We ran r²SCAN+rVV10 on Au₃SBr (#51) and found that its volume is 24.6 Å³/atom.